DFT results

Task: estimate the DFT (r2SCAN) result for Cs4BaSr3As4O12 in P3.
Answer: conventional cell volume (24 atoms) 508.6 Å³

Task: estimate the GFN1-xTB (tight binding) result for SnGe in P6_3mc.
Answer: unit cell volume 113.2 Å³ and number of formula units Z 2

Q: What does DFT (r2SCAN) give for TaGeSi in Cm?
A: The volume of the unit cell is 367.0 Å³ and the number of atoms in the cell is 24.

Task: estimate the DFT-PBEsol result for Sr4Ir2CdIn3 in Cm.
Answer: volume of the conventional unit cell (Z = 2) 556.6 Å³

Q: What does DFT (r2SCAN) give for Eu2Y2Se5 in C2/m?
A: The unit cell volume is 1562 Å³, the number of formula units Z is 6 and the volume per atom is 28.93 Å³.

Q: What does PET-MAD-S 1.6 (machine-learned potential) give for AgHgPS4 in I-4?
A: The unit cell volume (14 atoms) is 344.6 Å³ and the volume per atom is 24.62 Å³.

Q: What does DFT (r2SCAN) give for Cd3ZnSeSTe2 in Cm?
A: The volume of the conventional unit cell (16 atoms) is 468.7 Å³.

Task: estimate the DFT (r2SCAN) result for MnFeOTe in P2_1/m.
Answer: volume of the conventional unit cell 152.2 Å³ and number of formula units Z 2

Task: estimate the DFT (r2SCAN) result for MgRu in P6_3/mmc.
Answer: unit cell volume 137.7 Å³ and number of atoms in the cell 8

Task: estimate the DFT (r2SCAN) result for Sc6PtSe2 in P-62m.
Answer: conventional cell volume 181.9 Å³ and number of atoms in the cell 9

Task: estimate the GFN1-xTB (tight binding) result for Ti5C2N3 in Immm.
Answer: unit-cell volume 189.2 Å³ and number of atoms in the cell 20

Task: estimate the SevenNet-0 (machine-learned potential) result for rutile ZnF2 in P4_2/mnm.
Answer: unit cell volume (6 atoms) 73.37 Å³

Task: estimate the EAM (force field) result for L12 TiPd3 in Pm-3m.
Answer: cell volume V 62.91 Å³, number of atoms in the cell 4 and volume per atom 15.73 Å³

Task: estimate the PBE+D3 result for γ-Mg2SiO4.
Answer: unit-cell volume 539.2 Å³, number of formula units Z 8 and volume per atom 9.628 Å³

Q: What does r2SCAN+rVV10 give for Tl3MnSb2Se6 in C2/m?
A: The unit-cell volume (24 atoms) is 633.6 Å³.

Task: estimate the DFT (r2SCAN) result for CsKAgInCl6 in F-43m.
Answer: unit cell volume (Z = 4) 1139 Å³

Q: What does rMS-RPBEl give for Re3Pt in Pm-3m?
A: The unit cell volume (4 atoms) is 57.93 Å³.

Q: What does DFT-PBEsol give for CSi7 in Amm2?
A: The unit cell volume is 277.6 Å³ and the number of formula units Z is 2.

Task: estimate the SG4 result for CuPdIn in C2/m.
Answer: volume of the unit cell (12 atoms) 185.2 Å³ and volume per atom 15.43 Å³

Q: What does AM05 give for NaCuBrI in P3m1?
A: The unit cell volume is 125.7 Å³ and the number of formula units Z is 1.

Task: estimate the MACE-MPA-0 (machine-learned potential) result for Hf2VNi in P4/mmm.
Answer: volume of the unit cell (Z = 1) 68.18 Å³

Q: What does MACE-MPA-0 (machine-learned potential) give for SiGe in Pnma?
A: The cell volume V is 174.9 Å³, the number of atoms in the cell is 8 and the volume per atom is 21.86 Å³.

Task: estimate the DFT-PBEsol result for TlI3 in Pnma.
Answer: conventional cell volume (16 atoms) 612.0 Å³ and volume per atom 38.25 Å³

Task: estimate the r2SCAN+D4 result for NbBr4 in C2/m.
Answer: unit cell volume (Z = 4) 591.4 Å³ and volume per atom 29.57 Å³

Q: What does r2SCAN+U give for FeTiO3 in P-1?
A: The unit cell volume (Z = 2) is 106.2 Å³.

Task: estimate the HSE12s result for MnSiAl in P42/mmc (remark: doubtful).
Answer: unit cell volume 102.9 Å³, number of atoms in the cell 6 and volume per atom 17.16 Å³

Q: What does DFT (r2SCAN) give for Mn3In in P6_3/mmc?
A: The conventional cell volume is 134.4 Å³ and the number of atoms in the cell is 8.

Task: estimate the hybrid DFT (HSE06) result for In4Al3P6Sb in R3m.
Answer: volume of the unit cell (hexagonal axes) 1034 Å³ and number of formula units Z 3

Q: What does DFT (LDA) give for LiZrRhSi in F-43m?
A: The unit cell volume is 226.3 Å³, the number of atoms in the cell is 16 and the volume per atom is 14.15 Å³.

Q: What does DFT (r2SCAN) give for MnFe2In3 in P4/mmm?
A: The cell volume V is 103.8 Å³ and the number of formula units Z is 1.

Q: What does DFT (r2SCAN) give for LiAg in Fd-3m?
A: The volume of the unit cell (32 atoms) is 527.2 Å³.

Task: estimate the DFT (LDA) result for Sc3InAlN5 in R3m.
Answer: cell volume V (hexagonal axes) 318.0 Å³ and number of formula units Z 3